DFT results

| Crystal | Symmetry | Case | Method | Remark | Result | experimental value |
|---|---|---|---|---|---|---|
| rhombohedral LaAlO3 (10-14) on a pyrochlore La2Zr2O7 (110) substrate | - | - | r²SCAN+rVV10 | - | work of separation (WoS) 1.03 J/m2; minimum distance across the interface d_min 2.05 Å; interfacial dipole energy 0.709 eV | - |
| CaPd5Sb2 | Immm, No. 71 | - | r²SCAN | - | ⟨q_Bader⟩(Ca) 1.46 e; ⟨q_Bader⟩(Pd) -0.40 e; ⟨q_Bader⟩(Sb) 0.26 e | - |
| SrPbWO6 | P312, No. 149 | - | GGA-PBEsol | - | minimum optical phonon frequency ω_min at the Γ point (imaginary modes negative) 16.50 cm⁻¹; orientationally averaged electronic relative permittivity ε_r,∞ 5.206; long-wavelength index of refraction (isotropic average) 2.282 | - |
| BiMoN3 | Cmcm | -2% biaxial strain in the (001) plane | r²SCAN | - | minimum optical phonon frequency ω_min at the Γ point (imaginary modes negative) 18.92 cm⁻¹ | - |
| Fe3In | Pmmn | - | r²SCAN | - | maximum on-site magnetic moment 2.85 μB; magnetization 1.649 T; Fermi-level spin polarization magnitude 39 %; min(E_non-FM) − E_FM 32 meV per magnetic atom | - |
| CrSbSe3 | P2_1/m, No. 11 | - | r²SCAN+rVV10 | - | F_vib including zero-point energy at 50 K 27 meV atom⁻¹; F_vib including zero-point energy at 100 K 22 meV atom⁻¹; F_vib including zero-point energy at 200 K 0.0 meV atom⁻¹; F_vib including zero-point energy at 298 K -33 meV atom⁻¹; F_vib including zero-point energy at 600 K -177 meV atom⁻¹; F_vib including zero-point energy at 1000 K -428 meV atom⁻¹ | - |
| cubic spinel CuIn5S8 | - | - | r²SCAN shifted to the HSE06 gap | - | n(0) 2.62; high-frequency dielectric constant ε_∞ 6.86; refractive index at a wavelength of 589 nm 2.88; optical absorption edge at 1 μm⁻¹ (direct transitions only) 2.07 eV; computed absorption onset relative to the band gap 0.99 eV; optical absorption edge at 10 μm⁻¹ (direct transitions only) 2.93 eV | - |
| RhCu2Al4 | Cmmm, No. 65 | point defect Ag_Cu, 1 out of 8 | PBEsol+DMFT | - | maximum dynamically screened moment of a d shell in the paramagnetic state 0.036 μB; maximum short-time (τ = 0) d-shell moment 1.089 μB | - |
| antiferroelectric orthorhombic PbHfO3 | - | - | HSE | - | static k value 100.0 | static permittivity 390 (300 K, at 100 kHz) |
| In3Te4Br | C2, No. 5 | - | HSE | - | computed bandgap energy 1.58 eV | - |
| RbLiHfO3 | Cmcm, No. 63 | - | r²SCAN | - | volume per atom 14.2 Å3/atom | - |
| LaCo6Zn6 | Immm, No. 71 | - | r²SCAN | - | formation energy per atom -0.11 eV/atom | - |
| IrSbS | Pbca | As on S's site, in the growth that favours it most | r²SCAN with HSE06 band edges | - | formation energy at the VBM for charge state -1 1.62 eV | - |
| Li2ScGaSe2Te2 | P1, No. 1 | - | revPBE0 | - | computed smallest valence-to-conduction band gap at the same k-point 2.800 eV | - |
| Sc5Mg2Rh2Ag | P4/mbm, No. 127 | - | r²SCAN | - | density of electronic states at ε_F 0.79 per eV per atom | - |
| SrCa3Hf4O12 | Pm, No. 6 | electron self-trapping | r²SCAN | no self-trapped carrier was found | polaron stabilization energy 0.00 eV | - |